Computed values

- Hg2Zn2S3Se in R3m: DFT (LDA) unit-cell volume (hexagonal axes) 543.4 Å³, number of formula units Z 3
- C5H11Cl2N3 in P2_1: r²SCAN+rVV10 unit-cell volume 409.9 Å³, number of atoms in the cell 42, volume per atom 9.760 Å³
- Fr2FeCl6 in Fm-3m: r²SCAN+U+rVV10 unit-cell volume 1072 Å³, number of atoms in the cell 36
- BaSnN2C2S2Cl2 in Pm: DFT-PBEsol unit-cell volume 213.1 Å³, number of atoms in the cell 10
- GeSc2Te4 in I-4: MS1 unit-cell volume (14 atoms) 535.0 Å³, volume per atom 38.22 Å³
- CuV2O6 in Cmce: r²SCAN+rVV10 unit-cell volume 413.6 Å³, number of formula units Z 4
- TiBi2AlO6 in R3: DFT-HSE06 unit-cell volume (hexagonal axes, 30 atoms) 355.1 Å³
- Ti2SnSe6 in C2/m: rev-vdW-DF2 unit-cell volume (Z = 2) 430.9 Å³, volume per atom 23.94 Å³
- FePtNi2 in P2/m: DFT-PBEsol unit-cell volume (12 atoms) 143.7 Å³, volume per atom 11.98 Å³
- ScNbO4 in I4_1md: DFT-r2SCAN unit-cell volume (24 atoms) 285.4 Å³, volume per atom 11.89 Å³
- Cs3Cu2NpCl9 in P-3m1: r²SCAN+U+rVV10 unit-cell volume (15 atoms) 421.1 Å³, volume per atom 28.07 Å³
- C3H5NO in P2_1/c: r²SCAN+rVV10 unit-cell volume (40 atoms) 371.2 Å³, volume per atom 9.280 Å³